Computed values

Formula, Space group, Functional, Result
rhombohedral RhIr, No. 166, MACE-MPA-0 (machine-learned potential), "conventional cell volume (hexagonal axes, Z = 3) 85.42 Å³"
hexagonal Rh2Os2W, No. 194, r2SCAN meta-GGA, unit cell volume 142.4 Å³; number of formula units Z 2; volume per atom 14.24 Å³
tetragonal Sn2HgHf9, No. 123, r2SCAN meta-GGA, volume of the conventional unit cell (Z = 1) 256.0 Å³
rhombohedral antimony triiodide, -, r2SCAN+D4, volume of the unit cell (hexagonal axes) 1014 Å³; number of formula units Z 6
orthorhombic In3As2Sb, No. 44, BLYP, unit-cell volume 408.8 Å³; number of formula units Z 2; volume per atom 34.07 Å³
K2AgVS4, Fddd, SevenNet-l3i5 (machine-learned potential), unit-cell volume 1750 Å³; number of atoms in the cell 64
BaFe2Si2, I4/mmm, r2SCAN meta-GGA, unit cell volume (10 atoms) 203.0 Å³
triclinic Cd2Mg4TeSe5, No. 1, MACE-MPA-0 (machine-learned potential), unit cell volume 350.2 Å³; number of formula units Z 1; volume per atom 29.19 Å³
cubic Ni3Pd2Si3As6, No. 217, GGA-PBE, unit-cell volume (56 atoms) 991.8 Å³
orthorhombic SnTi2O6, No. 21, WC, volume of the conventional unit cell 375.9 Å³; number of atoms in the cell 18; volume per atom 20.88 Å³
ε-iron monosilicide, No. 198, MACE-MPA-0 (machine-learned potential), volume of the conventional unit cell (8 atoms) 85.97 Å³; volume per atom 10.75 Å³
tetragonal GaTlO2, No. 122, r2SCAN meta-GGA, cell volume 255.7 Å³; number of formula units Z 4